Calculated properties

- zinc-blende BP [F4̄3m, #216]: rev-vdW-DF2 cell volume V 93.68 Å³, number of atoms in the cell 8